Calculated properties

With HSE06, we obtain for RbLiMgO2 [C2/m, #12] a Rb-site bond length averaged over the 18 nearest neighbours of 3.230 Å. Calculations on RbPbCu2F8 [I-4, #82] with r²SCAN yield a mean atomic volume of 14.4 Å³/atom. Calculations on the (0001) surface of rhombohedral Bi2Se3 [R-3m] (ending in Se over Bi) with r2SCAN+rVV10 yield a surface energy of 0.15 J m⁻². With HSE06 + SOC, we obtain for electrons in Cu2InBS4 [I-4] a Seebeck coefficient S at T = 600 K and doping concentration 1e+18 cm⁻³ of -408 uV/K, a Seebeck coefficient S at T = 600 K and doping concentration 1e+19 cm⁻³ of -218 uV/K and a Seebeck coefficient S at T = 600 K and doping concentration 1e+20 cm⁻³ of -81 uV/K. Calculations on Mg8Pd2Ag [C2/m, #12] with r²SCAN yield a d_NN(Mg–Pd) of 2.69 Å and a d_NN(Mg–Ag) of 2.82 Å. With r2SCAN+rVV10, we obtain for Ta(110) on ZrO2(001) (baddeleyite structure) a metal–substrate distance of 1.38 Å. With r²SCAN, we obtain for Li8HgGa2 [R-3m] a density of states at the Fermi level of 0.35 per eV per atom. With r2SCAN+rVV10, we obtain for La6SbSe2S3 [C2/m, #12] an absorptive part of the interband relative permittivity at 0.5 eV of 70, an absorptive part of the interband relative permittivity at 0.75 eV of 35, an absorptive part of the interband relative permittivity at 1 eV of 12, an absorptive part of the interband relative permittivity at 1.25 eV of 5.6, an absorptive part of the interband relative permittivity at 1.5 eV of 3.4 and an absorptive part of the interband relative permittivity at 2 eV of 2.7. Calculations on PtSiSb [Pbca, #61] with r²SCAN yield an ion-clamped dielectric constant of 26.2, an ionic contribution to the dielectric constant of 7.35, a refraction index of 5.11, a birefringence magnitude of 0.439, a sub-bandgap reflectance of 0.453 and an electronic polarizability α_e of 12.5 Å³ per formula unit. Calculations on a crystalline PtRu electrode on amorphous Al2O3 with r²SCAN (remark: a learned potential made the glass) yield a workfunction of the detached gate metal of 5.331 eV and an unrelaxed W_sep of 1.434 J m⁻². Calculations on CsTmSiS4 [P212121, #19] (temperature: 300 K) with r2SCAN+rVV10 yield a size of cubic forces relative to harmonic forces in per cent for classical thermal motion of 17, a percentage contribution of four-phonon processes to the scattering of heat-carrying phonons of 11 and a 100 × κ_C/(κ_P + κ_C) of 11. With r²SCAN, we obtain for KBa3IrO6 [R-3c, #167] a number of electrons in occupied 2p states per O atom of 5.1 and an occupied O 2p band center relative to the valence band maximum of -2.94 eV. With r²SCAN, we obtain for rhombohedral tricalcium silicate [R3m, #160] (remark: signs depend on the cell's orientation) a piezoelectric stress coefficient e15 of -0.07 C/m2, a piezoelectric stress coefficient e22 of -0.07 C/m2, a piezoelectric stress coefficient e31 of 0.34 C/m2 and a piezoelectric stress coefficient e33 of 0.33 C/m2. With r²SCAN, we obtain for Mg4Sb2O [I4/mmm, #139] a strongest infrared line wavenumber of 348 cm-1, an absolute infrared intensity of the most intense band of 1721 km/mol, a summed IR intensity ΣI_IR of 5930 km/mol and a highest polar LO phonon frequency of 429 cm-1. Calculations on Hf_Ti in TiV3 [Fm-3m, #225] (1 out of 8) with HSE03 yield a DOS near E_F (about ±0.4 eV) of 1.423 states/eV per atom. With PBEsol, we obtain for CuInSn [P63mc, #186] (in the AuInSn lattice) a DOS near E_F (about ±0.2 eV) of 0.487 states/eV per atom, a ħω_p (directional average) of 6.913 eV, a Drude ħω_p (ab-plane component) of 7.113 eV, a free-carrier plasma energy in the c direction of 6.495 eV, an orientation-averaged ρλ product of 10.34 10⁻¹⁶ Ω m² and an in-plane ρ_0 × λ (⊥ c) of 10.05 10⁻¹⁶ Ω m². With HSE12s, we obtain for Sc3In4Si2 [P-62m, #189] a calculated VBM–CBM gap of 0.00 eV. With QSGW with the vertex, we obtain for CsZn4P3 [P4/mmm] a vertex-corrected QSGW band gap of 1.20 eV and a minimum direct band gap from QSGW with vertex corrections of 1.20 eV. Calculations on Hf2Nb2Au [I4/mmm, #139] with r²SCAN yield a quadrupole asymmetry parameter for hafnium of 0.00, a principal component of the electric field gradient at the niobium site of 6.44 ×10²¹ V/m² and a quadrupole asymmetry parameter for niobium of 0.00. With r²SCAN, we obtain for Yb2PdGe6 [Cmce] an absorptive part of the interband relative permittivity at 0.5 eV of 52, an absorptive part of the interband relative permittivity at 0.75 eV of 37, an absorptive part of the interband relative permittivity at 1 eV of 27, an absorptive part of the interband relative permittivity at 1.25 eV of 23, an absorptive part of the interband relative permittivity at 1.5 eV of 21 and an absorptive part of the interband relative permittivity at 2 eV of 22. With r2SCAN+rVV10 with HSE06 band edges, we obtain for P4/nmm LaOBr(001) on P42/mnm SnO2(110) a valence-band offset (film minus the substrate) of 0.645 eV and a conduction-band offset (film minus the substrate) of 2.82 eV. With r²SCAN, we obtain for CaCo2Ga [R-3m, #166] a Ca 3d PDOS at E_F (states/eV/Ca atom) of 0.11, a Co 3d PDOS at E_F (states/eV/Co atom) of 0.39, a Ga 4s PDOS at E_F (states/eV/Ga atom) of 0.026 and a Ga 4p PDOS at E_F (states/eV/Ga atom) of 0.39. With PBEsol, we obtain for Pd2AgZn [Fm-3m, #225] a DOS near E_F (about ±0.2 eV) of 0.190 states/eV per atom and a mean Fermi speed of 9.408 10⁵ m/s. Calculations on LaYAu2Bi4 [P4mm, #99] with r2SCAN+rVV10 yield a bare conduction-electron plasma energy E_p of 4.39 eV, a lowest of the three principal unscreened plasma energies of 2.96 eV, a lowest plasmon frequency of 12.27 eV, a −Re(ε)/Im(ε) at a wavelength of 633 nm of 0.19, an opaque-surface solar absorptance α_sol of 37 % and a visible light transmission (VLT) through a 10 nm film of 18 %.